{"formula": "InAl5Sb6", "sg": "P3m1", "case": "neutral vacancy on the Al sublattice (site 1 of 5), supercell of 48 atoms", "xc": "AM05", "remark": "doubtful", "net spin moment of the cell [μB]": 0.915}
{"formula": "wurtzite-derived Mg2PN3", "case": "Re on the Mg site, substituted fraction x = 1/16", "xc": "WC", "net spin moment of the cell [μB]": 3}
{"formula": "MgLa2GeO6", "sg": "R-3", "case": "Al substituting for Ge, 1 in 4", "xc": "r2SCAN+D3(BJ)-ATM", "net spin moment of the cell [μB]": 0.937, "largest spin moment on one atom [μB]": 0.063}
{"formula": "Fr2AgGaF6", "sg": "Fm-3m", "case": "neutral vacancy on the F sublattice, supercell of 30 atoms", "xc": "DFT (r2SCAN)", "net spin moment of the cell [μB]": 0.926, "largest spin moment on one atom [μB]": 0.245}
{"formula": "CsF2", "sg": "I4/mmm", "case": "neutral Cs self-interstitial, supercell of 30 atoms", "xc": "DFT-PBEsol", "net spin moment of the cell [μB]": 1, "largest spin moment on one atom [μB]": 0.437}
{"formula": "Cs2IrPdO6", "sg": "P-3m1", "case": "neutral vacancy on the O sublattice, supercell of 30 atoms", "xc": "DFT-PBEsol", "remark": "not the ground state", "net spin moment of the cell [μB]": 5, "largest spin moment on one atom [μB]": 1.101}
{"formula": "TaMoSe2Te2", "sg": "P3m1", "case": "Sb on the Te site (site 1 of 4), substituted fraction x = 1/12", "xc": "r2SCAN+rVV10", "remark": "doubtful", "net spin moment of the cell [μB]": 5, "largest spin moment on one atom [μB]": 0.532}
{"formula": "BN", "sg": "F-43m", "case": "Co substituting for B, 6.25% Co", "xc": "DFT (r2SCAN)", "net spin moment of the cell [μB]": 2, "largest spin moment on one atom [μB]": 1.554}
{"formula": "ZrGe2Si3N8", "sg": "Imm2", "case": "neutral vacancy on the Ge sublattice, supercell of 28 atoms", "xc": "optPBE-vdW", "remark": "doubtful: the moment doesn't fit the electron count, so bands are partly filled on this k-mesh", "net spin moment of the cell [μB]": 1.595, "largest spin moment on one atom [μB]": 0.405}
{"formula": "tantalum pentoxide", "sg": "Cmmm", "case": "Y on the Ta site, substituted fraction x = 1/8", "xc": "BLYP", "remark": "doubtful: the moment doesn't fit the electron count, so bands are partly filled on this k-mesh", "net spin moment of the cell [μB]": 0.958, "largest spin moment on one atom [μB]": 0.199}
{"formula": "TaNO", "sg": "C2/m", "case": "Ir substituting for Ta (next to 3 N and 3 O), 1 in 12", "xc": "DFT-PBEsol", "remark": "doubtful: it relaxed to a cell whose proportions differ from the given one's by over 8%", "net spin moment of the cell [μB]": 2, "largest spin moment on one atom [μB]": 0.695}
{"formula": "Fe4Co4PtNi", "sg": "P4mm", "case": "Mo on the Fe site (site 1 of 4), substituted fraction x = 1/16", "xc": "DFT (r2SCAN)", "remark": "doubtful", "net spin moment of the cell [μB]": 78.62}
{"formula": "KNaPb2Br6", "sg": "R3", "case": "Al on the Pb site (site 1 of 2), substituted fraction x = 1/6", "xc": "r2SCAN+rVV10", "net spin moment of the cell [μB]": 1, "largest spin moment on one atom [μB]": 0.374}
{"formula": "In3GaAl2P6", "sg": "Cm", "case": "neutral P vacancy (site 6 of 6), 36-atom cell", "xc": "DFT (LDA)", "remark": "doubtful", "net spin moment of the cell [μB]": 0.000, "largest spin moment on one atom [μB]": 0.000}
{"formula": "potassium hexafluorophosphate", "sg": "R-3", "case": "O on the F site, doped with 16.7% oxygen", "xc": "optB88-vdW", "net spin moment of the cell [μB]": 1, "largest spin moment on one atom [μB]": 0.698}
{"formula": "Sn2Ge9Si", "sg": "P3m1", "case": "Ga substituting for Ge (site 7 of 9), 1 in 36", "xc": "optB88-vdW", "remark": "doubtful", "net spin moment of the cell [μB]": 0.341, "largest spin moment on one atom [μB]": 0.022}